We ran r²SCAN + spin-orbit coupling on hexagonal Al4SiC4 [P6_3mc, #186] and found that its ratio of electrical conductivity to relaxation time at 900 K without doping is 0.0020 ×10¹⁸ per Ω m s.

We ran HSE06 + spin-orbit coupling on orthorhombic Y2Se2S [Cmcm, #63] and found that its intrinsic a-axis conductivity normalised by the relaxation time τ at 600 K is 1.4e-05 ×10¹⁸ per Ω m s, its intrinsic a-axis conductivity normalised by the relaxation time τ at 900 K is 0.0016 ×10¹⁸ per Ω m s, its undoped electrical conductivity over relaxation time along the b axis at 600 K is 1.1e-05 ×10¹⁸ per Ω m s, its undoped electrical conductivity over relaxation time along the b axis at 900 K is 0.0012 ×10¹⁸ per Ω m s, its undoped conductivity σ along lattice vector c divided by scattering time τ at 600 K is 1.8e-05 ×10¹⁸ per Ω m s and its undoped conductivity σ along lattice vector c divided by scattering time τ at 900 K is 0.0019 ×10¹⁸ per Ω m s.

We ran HSE06 + spin-orbit coupling on triclinic Nb3S5 [P1, #1] and found that its ratio of electrical conductivity to relaxation time at room temperature without doping is 4.8 ×10¹⁸ per Ω m s, its ratio of electrical conductivity to relaxation time at 600 K without doping is 7.6 ×10¹⁸ per Ω m s and its ratio of electrical conductivity to relaxation time at 900 K without doping is 11 ×10¹⁸ per Ω m s.

When TiGeTe6 [C2/m] is calculated with r²SCAN + spin-orbit coupling (remark: The undoped crystal's own electrons and holes change the coefficient by 10 μV/K or more up to 10¹⁹ per cm³ at 600 K and up to 10²⁰ at 900 K, and the second set's often at heavier doping and lower temperature too. Those values, of which some even have their sign reversed, hang on the gap, and on giving electrons and holes the same relaxation time. r2SCAN usually makes a gap too narrow. HSE06 gives these bands a gap of 0.48 eV), the undoped σ/τ along the least conducting axis at room temperature is 0.0011 ×10¹⁸ per Ω m s, the undoped σ/τ along the least conducting axis at 600 K is 0.080 ×10¹⁸ per Ω m s and the undoped σ/τ along the least conducting axis at 900 K is 0.41 ×10¹⁸ per Ω m s.

We ran HSE06 + spin-orbit coupling on rhombohedral Bi2SeS2 [R-3m, #166] and found that its ratio of electrical conductivity to relaxation time at room temperature without doping is 9.4e-06 ×10¹⁸ per Ω m s, its ratio of electrical conductivity to relaxation time at 600 K without doping is 0.016 ×10¹⁸ per Ω m s and its ratio of electrical conductivity to relaxation time at 900 K without doping is 0.23 ×10¹⁸ per Ω m s.

We ran HSE06 hybrid DFT on hexagonal GaMgSm [P-62m, #189] and found that its intrinsic a-axis conductivity normalised by the relaxation time τ at room temperature is 22 ×10¹⁸ per Ω m s, its intrinsic a-axis conductivity normalised by the relaxation time τ at 600 K is 23 ×10¹⁸ per Ω m s, its intrinsic a-axis conductivity normalised by the relaxation time τ at 900 K is 26 ×10¹⁸ per Ω m s, its undoped conductivity σ along lattice vector c divided by scattering time τ at room temperature is 77 ×10¹⁸ per Ω m s, its undoped conductivity σ along lattice vector c divided by scattering time τ at 600 K is 78 ×10¹⁸ per Ω m s and its undoped conductivity σ along lattice vector c divided by scattering time τ at 900 K is 81 ×10¹⁸ per Ω m s.

When wurtzite boron monophosphide [P6_3mc, #186] is calculated with HSE06 + spin-orbit coupling, the ratio of electrical conductivity to relaxation time at 900 K without doping is 0.00017 ×10¹⁸ per Ω m s.

When hexagonal AuYGe [P6_3mc, #186] is calculated with HSE06 + spin-orbit coupling, the ratio of electrical conductivity to relaxation time at room temperature without doping is 28 ×10¹⁸ per Ω m s, the ratio of electrical conductivity to relaxation time at 600 K without doping is 33 ×10¹⁸ per Ω m s and the ratio of electrical conductivity to relaxation time at 900 K without doping is 38 ×10¹⁸ per Ω m s.

We ran HSE06 + spin-orbit coupling on monoclinic PtAgF5 [C2/c, #15] and found that its ratio of electrical conductivity to relaxation time at 900 K without doping is 0.00026 ×10¹⁸ per Ω m s.

When Pd5SnSi [P4/mmm] is calculated with r²SCAN + spin-orbit coupling (remark: The undoped crystal's own electrons and holes change the coefficient by 10 μV/K or more up to 10²⁰ per cm³ at 300 K, up to 10²¹ at 600 K and up to 10²¹ at 900 K, and the second set's often at heavier doping and lower temperature too. Those values hang on the overlap, and on giving electrons and holes the same relaxation time), the ratio of electrical conductivity to relaxation time at room temperature without doping is 250 ×10¹⁸ per Ω m s, the ratio of electrical conductivity to relaxation time at 600 K without doping is 250 ×10¹⁸ per Ω m s and the ratio of electrical conductivity to relaxation time at 900 K without doping is 260 ×10¹⁸ per Ω m s.

We ran r²SCAN + spin-orbit coupling on monoclinic InSbTe3 [P2_1/m, #11] (remark: The undoped crystal's own electrons and holes change the coefficient by 10 μV/K or more up to 10²⁰ per cm³ at 300 K, up to 10²¹ at 600 K and up to 10²¹ at 900 K, and the second set's often at heavier doping and lower temperature too. Those values, of which some even have their sign reversed, hang on the overlap, and on giving electrons and holes the same relaxation time. r2SCAN can close a real gap. HSE06 gives these bands no gap) and found that its ratio of electrical conductivity to relaxation time at room temperature without doping is 12 ×10¹⁸ per Ω m s, its ratio of electrical conductivity to relaxation time at 600 K without doping is 18 ×10¹⁸ per Ω m s and its ratio of electrical conductivity to relaxation time at 900 K without doping is 27 ×10¹⁸ per Ω m s.

When trigonal AlBiAsO6 [P-31c, #163] is calculated with r²SCAN + spin-orbit coupling (remark: The undoped crystal's own electrons and holes change the coefficient by 10 μV/K or more up to 10²¹ per cm³ at 300 K, up to 10²¹ at 600 K and up to 10²¹ at 900 K, and the second set's often at heavier doping and lower temperature too. Those values hang on the overlap, and on giving electrons and holes the same relaxation time. r2SCAN can close a real gap. HSE06 gives these bands no gap), the ratio of electrical conductivity to relaxation time at room temperature without doping is 110 ×10¹⁸ per Ω m s, the ratio of electrical conductivity to relaxation time at 600 K without doping is 130 ×10¹⁸ per Ω m s and the ratio of electrical conductivity to relaxation time at 900 K without doping is 140 ×10¹⁸ per Ω m s.

We ran HSE06 + spin-orbit coupling on cubic ordered Hg0.25Cd0.75S [P-43m, #215] and found that its ratio of electrical conductivity to relaxation time at 900 K without doping is 0.00025 ×10¹⁸ per Ω m s.

We ran HSE06 + spin-orbit coupling on rhombohedral ordered Ba0.5Ca0.5Te [R-3m, #166] and found that its intrinsic a-axis conductivity normalised by the relaxation time τ at 900 K is 5.8e-05 ×10¹⁸ per Ω m s and its undoped conductivity σ along lattice vector c divided by scattering time τ at 900 K is 6e-05 ×10¹⁸ per Ω m s.

When Se2S [P1] is calculated with r²SCAN + spin-orbit coupling (remark: The undoped crystal's own electrons and holes change the coefficient by 10 μV/K or more up to 10¹⁸ per cm³ at 900 K, and the second set's often at heavier doping and lower temperature too. Those values hang on the gap, and on giving electrons and holes the same relaxation time. r2SCAN usually makes a gap too narrow. HSE06 gives these bands a gap of 1.95 eV), the undoped electrical conductivity over relaxation time along the best-conducting direction at 900 K is 0.0060 ×10¹⁸ per Ω m s, the second-highest principal conductivity over scattering time at 900 K without doping is 0.0030 ×10¹⁸ per Ω m s and the undoped σ/τ along the least conducting axis at 900 K is 0.00093 ×10¹⁸ per Ω m s.

We ran r²SCAN + spin-orbit coupling on monoclinic BiTe2 [C2/m, #12] (remark: The undoped crystal's own electrons and holes change the coefficient by 10 μV/K or more up to 10¹⁹ per cm³ at 300 K, up to 10¹⁹ at 600 K and up to 10²⁰ at 900 K, and the second set's often at heavier doping and lower temperature too. Those values hang on the gap, and on giving electrons and holes the same relaxation time. r2SCAN usually makes a gap too narrow. HSE06 gives these bands a gap of 0.15 eV) and found that its undoped σ/τ along the least conducting axis at room temperature is 0.077 ×10¹⁸ per Ω m s, its undoped σ/τ along the least conducting axis at 600 K is 0.40 ×10¹⁸ per Ω m s and its undoped σ/τ along the least conducting axis at 900 K is 1.2 ×10¹⁸ per Ω m s.

We ran r²SCAN + spin-orbit coupling on Ba3Hf2Se7 [I4/mmm] (remark: The undoped crystal's own electrons and holes change the coefficient by 10 μV/K or more up to 10¹⁸ per cm³ at 600 K and up to 10¹⁹ at 900 K, and the second set's often at heavier doping and lower temperature too. Those values, of which some even have their sign reversed, hang on the gap, and on giving electrons and holes the same relaxation time. r2SCAN usually makes a gap too narrow. HSE06 gives these bands a gap of 0.94 eV) and found that its intrinsic a-axis conductivity normalised by the relaxation time τ at room temperature is 3.1e-05 ×10¹⁸ per Ω m s, its intrinsic a-axis conductivity normalised by the relaxation time τ at 600 K is 0.035 ×10¹⁸ per Ω m s, its intrinsic a-axis conductivity normalised by the relaxation time τ at 900 K is 0.47 ×10¹⁸ per Ω m s, its undoped conductivity σ along lattice vector c divided by scattering time τ at room temperature is 7.2e-06 ×10¹⁸ per Ω m s, its undoped conductivity σ along lattice vector c divided by scattering time τ at 600 K is 0.0036 ×10¹⁸ per Ω m s and its undoped conductivity σ along lattice vector c divided by scattering time τ at 900 K is 0.030 ×10¹⁸ per Ω m s.

We ran HSE06 + spin-orbit coupling on orthorhombic AuYBaSe3 [Cmcm, #63] and found that its ratio of electrical conductivity to relaxation time at 900 K without doping is 4e-05 ×10¹⁸ per Ω m s.

We ran HSE06 + spin-orbit coupling on orthorhombic Zr2HfN4 [Cmcm, #63] and found that its intrinsic a-axis conductivity normalised by the relaxation time τ at 600 K is 0.0063 ×10¹⁸ per Ω m s, its intrinsic a-axis conductivity normalised by the relaxation time τ at 900 K is 0.12 ×10¹⁸ per Ω m s, its undoped electrical conductivity over relaxation time along the b axis at 600 K is 0.0034 ×10¹⁸ per Ω m s, its undoped electrical conductivity over relaxation time along the b axis at 900 K is 0.061 ×10¹⁸ per Ω m s, its undoped conductivity σ along lattice vector c divided by scattering time τ at 600 K is 0.0077 ×10¹⁸ per Ω m s and its undoped conductivity σ along lattice vector c divided by scattering time τ at 900 K is 0.14 ×10¹⁸ per Ω m s.

When triclinic Ga2ZnTe3Se [P1, #1] is calculated with r²SCAN + spin-orbit coupling, the ratio of electrical conductivity to relaxation time at 600 K without doping is 2.6e-05 ×10¹⁸ per Ω m s and the ratio of electrical conductivity to relaxation time at 900 K without doping is 0.0027 ×10¹⁸ per Ω m s.

We ran r²SCAN + spin-orbit coupling on tetragonal La2CaTe4 [I-42d, #122] and found that its ratio of electrical conductivity to relaxation time at 600 K without doping is 1.3e-05 ×10¹⁸ per Ω m s and its ratio of electrical conductivity to relaxation time at 900 K without doping is 0.0020 ×10¹⁸ per Ω m s.

We ran r²SCAN + spin-orbit coupling on PbFCl-type NdSeF and found that its ratio of electrical conductivity to relaxation time at 600 K without doping is 4.2e-05 ×10¹⁸ per Ω m s and its ratio of electrical conductivity to relaxation time at 900 K without doping is 0.0036 ×10¹⁸ per Ω m s.

We ran HSE06 + spin-orbit coupling on orthorhombic nickel monophosphide (NiP) [Pbca, #61] and found that its undoped conductivity σ along lattice vector c divided by scattering time τ at room temperature is 130 ×10¹⁸ per Ω m s, its undoped conductivity σ along lattice vector c divided by scattering time τ at 600 K is 120 ×10¹⁸ per Ω m s and its undoped conductivity σ along lattice vector c divided by scattering time τ at 900 K is 120 ×10¹⁸ per Ω m s.

When orthorhombic RuTiGe [Ima2, #46] is calculated with r²SCAN + spin-orbit coupling (remark: The undoped crystal's own electrons and holes change the coefficient by 10 μV/K or more up to 10²¹ per cm³ at 300 K, up to 10²¹ at 600 K and up to 10²¹ at 900 K, and the second set's often at heavier doping and lower temperature too. Those values, of which some even have their sign reversed, hang on the overlap, and on giving electrons and holes the same relaxation time. HSE06 gives these bands no gap), the undoped conductivity σ along lattice vector c divided by scattering time τ at room temperature is 32 ×10¹⁸ per Ω m s, the undoped conductivity σ along lattice vector c divided by scattering time τ at 600 K is 31 ×10¹⁸ per Ω m s and the undoped conductivity σ along lattice vector c divided by scattering time τ at 900 K is 30 ×10¹⁸ per Ω m s.

When rhombohedral ordered Hg0.5Zn0.5O [R-3m, #166] is calculated with r²SCAN + spin-orbit coupling (remark: The undoped crystal's own electrons and holes change the coefficient by 10 μV/K or more up to 10¹⁸ per cm³ at 900 K, and the second set's often at heavier doping and lower temperature too. Those values hang on the gap, and on giving electrons and holes the same relaxation time. r2SCAN usually makes a gap too narrow. HSE06 gives these bands a gap of 2.28 eV), the intrinsic a-axis conductivity normalised by the relaxation time τ at 600 K is 0.00019 ×10¹⁸ per Ω m s, the intrinsic a-axis conductivity normalised by the relaxation time τ at 900 K is 0.013 ×10¹⁸ per Ω m s, the undoped conductivity σ along lattice vector c divided by scattering time τ at 600 K is 0.00041 ×10¹⁸ per Ω m s and the undoped conductivity σ along lattice vector c divided by scattering time τ at 900 K is 0.027 ×10¹⁸ per Ω m s.

We ran HSE06 hybrid DFT on HoB2C2 [P4/mbm] and found that its intrinsic a-axis conductivity normalised by the relaxation time τ at room temperature is 630 ×10¹⁸ per Ω m s, its intrinsic a-axis conductivity normalised by the relaxation time τ at 600 K is 630 ×10¹⁸ per Ω m s, its intrinsic a-axis conductivity normalised by the relaxation time τ at 900 K is 630 ×10¹⁸ per Ω m s, its undoped conductivity σ along lattice vector c divided by scattering time τ at room temperature is 630 ×10¹⁸ per Ω m s, its undoped conductivity σ along lattice vector c divided by scattering time τ at 600 K is 620 ×10¹⁸ per Ω m s and its undoped conductivity σ along lattice vector c divided by scattering time τ at 900 K is 610 ×10¹⁸ per Ω m s.

When orthorhombic GaCdON [Pca2_1, #29] is calculated with HSE06 + spin-orbit coupling, the intrinsic a-axis conductivity normalised by the relaxation time τ at 900 K is 0.00027 ×10¹⁸ per Ω m s, the undoped electrical conductivity over relaxation time along the b axis at 900 K is 0.00025 ×10¹⁸ per Ω m s and the undoped conductivity σ along lattice vector c divided by scattering time τ at 900 K is 0.00026 ×10¹⁸ per Ω m s.

When AgBi2RhO6 [R3] is calculated with HSE06 + spin-orbit coupling, the intrinsic a-axis conductivity normalised by the relaxation time τ at 600 K is 0.0048 ×10¹⁸ per Ω m s, the intrinsic a-axis conductivity normalised by the relaxation time τ at 900 K is 0.13 ×10¹⁸ per Ω m s, the undoped conductivity σ along lattice vector c divided by scattering time τ at 600 K is 0.0035 ×10¹⁸ per Ω m s and the undoped conductivity σ along lattice vector c divided by scattering time τ at 900 K is 0.091 ×10¹⁸ per Ω m s.

When chalcopyrite cadmium tin diarsenide is calculated with HSE06 + spin-orbit coupling, the ratio of electrical conductivity to relaxation time at room temperature without doping is 0.0054 ×10¹⁸ per Ω m s, the ratio of electrical conductivity to relaxation time at 600 K without doping is 0.18 ×10¹⁸ per Ω m s and the ratio of electrical conductivity to relaxation time at 900 K without doping is 0.68 ×10¹⁸ per Ω m s.

When monoclinic SnSc2Te4 [C2/m, #12] is calculated with r²SCAN + spin-orbit coupling (remark: The undoped crystal's own electrons and holes change the coefficient by 10 μV/K or more up to 10¹⁹ per cm³ at 300 K, up to 10²⁰ at 600 K and up to 10²⁰ at 900 K, and the second set's often at heavier doping and lower temperature too. Those values, of which some even have their sign reversed, hang on the gap, and on giving electrons and holes the same relaxation time. r2SCAN usually makes a gap too narrow. HSE06 gives these bands a gap of 0.27 eV), the undoped electrical conductivity over relaxation time along the best-conducting direction at room temperature is 1.3 ×10¹⁸ per Ω m s, the undoped electrical conductivity over relaxation time along the best-conducting direction at 600 K is 4.3 ×10¹⁸ per Ω m s, the undoped electrical conductivity over relaxation time along the best-conducting direction at 900 K is 8.1 ×10¹⁸ per Ω m s, the second-highest principal conductivity over scattering time at room temperature without doping is 0.77 ×10¹⁸ per Ω m s, the second-highest principal conductivity over scattering time at 600 K without doping is 3.3 ×10¹⁸ per Ω m s and the second-highest principal conductivity over scattering time at 900 K without doping is 7.3 ×10¹⁸ per Ω m s.

We ran HSE06 + spin-orbit coupling on tetragonal ordered Mg0.2Hg0.8Te [I-4m2, #119] and found that its intrinsic a-axis conductivity normalised by the relaxation time τ at room temperature is 0.015 ×10¹⁸ per Ω m s, its intrinsic a-axis conductivity normalised by the relaxation time τ at 600 K is 0.29 ×10¹⁸ per Ω m s, its intrinsic a-axis conductivity normalised by the relaxation time τ at 900 K is 0.91 ×10¹⁸ per Ω m s, its undoped conductivity σ along lattice vector c divided by scattering time τ at room temperature is 0.012 ×10¹⁸ per Ω m s, its undoped conductivity σ along lattice vector c divided by scattering time τ at 600 K is 0.24 ×10¹⁸ per Ω m s and its undoped conductivity σ along lattice vector c divided by scattering time τ at 900 K is 0.73 ×10¹⁸ per Ω m s.

When tetragonal SnZn2GeP4 [I-4, #82] is calculated with HSE06 + spin-orbit coupling, the ratio of electrical conductivity to relaxation time at 900 K without doping is 0.00011 ×10¹⁸ per Ω m s.